Computed values

crystal & method & mean hole mass [mₑ] \\
\hline
cubic SrSnO3 & r2SCAN+rVV10, averaged at 300 K & 1.85 \\